First-principles data

Calculations on antisite Ga on the Ag sublattice in AgGaGeS4 (#82) (in the growth that favours it most) with r2SCAN with HSE06 band edges (remark: further charges may be stable) yield a formation energy for EF in the middle of the band gap of 1.62 eV.

With r2SCAN with HSE06 band edges, we obtain for antisite Nd on the Ga sublattice in huntite-type NdGa3(BO3)4 (in the growth that favours it most) a formation energy for EF in the middle of the band gap of 2.32 eV.

With r2SCAN with HSE06 band edges, we obtain for a missing Sr atom in SrSnTeO6 (#149) (in the growth that favours it most) a formation energy for EF in the middle of the band gap of 4.27 eV.

With r2SCAN+rVV10 with HSE06 band edges, we obtain for a native O interstitial in o'-P2O5 (#62) (in the growth that favours it most) a formation energy for EF in the middle of the band gap of 2.50 eV.

Calculations on N on the O site in La2Cu2O2TeS (#99) (in the growth that favours it most) with r2SCAN with HSE06 band edges yield a formation energy for EF in the middle of the band gap of 1.54 eV.

With r2SCAN with HSE06 band edges, we obtain for N on the S site in Tb3CuSnS7 (#173) (site 2b at 1/3 2/3 0.81, in the growth that favours it most) (remark: further charges may be stable) a formation energy for EF in the middle of the band gap of 2.44 eV.

Calculations on Sr on the Ag site in AgAl3As2Se2 (#115) (in the growth that favours it most) with r2SCAN with HSE06 band edges yield a formation energy for EF in the middle of the band gap of 1.82 eV.

Calculations on a missing Sn atom in Cu2CdSnSe2S2 (#42) (in the growth that favours it most) with r2SCAN with HSE06 band edges yield a formation energy for EF in the middle of the band gap of 3.12 eV.

Calculations on a missing W atom in ScWN3 (#11) (in equilibrium with the phases into which the crystal would decompose) with r2SCAN with HSE06 band edges (remark: further charges may be stable) yield a formation energy for EF in the middle of the band gap of 3.58 eV.

Calculations on O on N's site in AlN (P42/mnm) (in the growth that favours it most) with r2SCAN with HSE06 band edges (remark: further charges may be stable) yield a formation energy for EF in the middle of the band gap of -0.17 eV.

Calculations on a native P interstitial in SrSi7P10 (#1) (in the growth that favours it most) with r2SCAN with HSE06 band edges (remark: further charges may be stable) yield a formation energy for EF in the middle of the band gap of 0.88 eV.

Calculations on vanadium on the Zn site in Ba2ZnBi2 (#72) (in the growth that favours it most) with r2SCAN+rVV10 with HSE06 band edges yield a formation energy for EF in the middle of the band gap of 0.91 eV.

With r2SCAN+rVV10 with HSE06 band edges, we obtain for Sm vacancy in CsSmSiS4 (P212121) (in the growth that favours it most) (remark: further charges may be stable) a formation energy for EF in the middle of the band gap of 1.60 eV.

Calculations on N on the C site in CaC2 (#139) (in the growth that favours it most) with r2SCAN with HSE06 band edges yield a formation energy for EF in the middle of the band gap of -1.21 eV.

Calculations on antisite Sr on the Ca sublattice in SrCa2Te3 (#71) (in the growth that favours it most) with r2SCAN+rVV10 with HSE06 band edges yield a formation energy for EF in the middle of the band gap of 0.05 eV.

Calculations on S on F's site in ZnRhF5 (C2/c) (site 4e at 0 0.12 0.25, in the growth that favours it most) with r2SCAN with HSE06 band edges yield a formation energy for EF in the middle of the band gap of 0.90 eV.

Calculations on Ba on the Cs site in CsSbPo2 (#14) (in the growth that favours it most) with r2SCAN+rVV10 with HSE06 band edges yield a formation energy for EF in the middle of the band gap of 0.32 eV.

Calculations on Li on the Sr site in SrCu2O4 (#88) (in equilibrium with the phases into which the crystal would decompose) with r2SCAN with HSE06 band edges yield a formation energy for EF in the middle of the band gap of 2.74 eV.

Calculations on a missing N atom in beta-Ca3Al2N4 (site 8f at 0.16 0.07 0.58, in the growth that favours it most) with r2SCAN with HSE06 band edges (remark: further charges may be stable) yield a formation energy for EF in the middle of the band gap of 1.18 eV.

With r2SCAN with HSE06 band edges, we obtain for O on As's site in CuPt-ordered GaAlAs2 (R3m) (site 3a at 0 0 0.12, in the growth that favours it most) (remark: further charges may be stable) a formation energy for EF in the middle of the band gap of 2.66 eV.

Calculations on antisite Al on the Zn sublattice in La3ZnAlS7 (#173) (in the growth that favours it most) with r2SCAN with HSE06 band edges yield a formation energy for EF in the middle of the band gap of 0.25 eV.

Calculations on O on the I site in Re6Se7I4 (#161) (site 6a at 0 0 0.14, in equilibrium with the phases into which the crystal would decompose) with r2SCAN+rVV10 with HSE06 band edges yield a formation energy for EF in the middle of the band gap of 0.68 eV.

With r2SCAN with HSE06 band edges, we obtain for a missing P atom in IrSbP (#14) (in the growth that favours it most) (remark: further charges may be stable) a formation energy for EF in the middle of the band gap of 2.00 eV.

Calculations on Zr on the As site in α-As2Te3 (#12) (site 4i at 0.29 0 0.86, in the growth that favours it most) with r2SCAN+rVV10 with HSE06 band edges (remark: further charges may be stable) yield a formation energy for EF in the middle of the band gap of 0.76 eV.

With r2SCAN+rVV10 with HSE06 band edges, we obtain for interstitial H in Zr2SeS3 (C2/m) (in the growth that favours it most) (remark: further charges may be stable) a formation energy for EF in the middle of the band gap of 0.75 eV.

With r2SCAN with HSE06 band edges, we obtain for Mg on the Ga site in ZnGa2GeN4 (#121) (in equilibrium with the phases into which the crystal would decompose) (remark: further charges may be stable) a formation energy for EF in the middle of the band gap of 1.26 eV.

Calculations on N on the O site in ilmenite-type TiSnO3 (#148) (in the growth that favours it most) with r2SCAN+rVV10 with HSE06 band edges yield a formation energy for EF in the middle of the band gap of 1.27 eV.

Calculations on Br on Se's site in In2Se3 (Imm2) (site 2a at 0 0 0.28, in the growth that favours it most) with r2SCAN+rVV10 with HSE06 band edges yield a formation energy for EF in the middle of the band gap of 0.29 eV.

With r2SCAN+rVV10 with HSE06 band edges, we obtain for Nb on the Te site in TeSe2 (#166) (in the growth that favours it most) a formation energy for EF in the middle of the band gap of 0.24 eV.

Calculations on a H interstitial in LaYZn2As2O2 (#99) (in the growth that favours it most) with r2SCAN with HSE06 band edges yield a formation energy for EF in the middle of the band gap of 1.79 eV.

Calculations on P on the C site in B4C (#8) (site 2a at 0.2 0 0.99, in the growth that favours it most) with r2SCAN with HSE06 band edges yield a formation energy for EF in the middle of the band gap of 2.53 eV.

With r2SCAN with HSE06 band edges, we obtain for N on the S site in KAuS5 (#72) (site 8j at 0.07 0.16 0, in the growth that favours it most) a formation energy for EF in the middle of the band gap of 2.83 eV.